1. α-Al<sub>2</sub>O<sub>3</sub>, (Ti<sub>Al</sub> + C<sub>Al</sub>) complex: r2SCAN meta-GGA (remark: C_Al–Ti_Al(-1) has rearranged away from the named sites) metastable ε(2-/-) − E<sub>v</sub> 5.04 eV
2. GaN, (Be<sub>Ga</sub> + As<sub>N</sub>) complex: HSE06 hybrid DFT (remark: As_N–Be_Ga can rearrange into a lower defect) metastable ε(2+/3+) − E<sub>v</sub> 0.13 eV, metastable E<sub>c</sub> − ε(2+/3+) 3.07 eV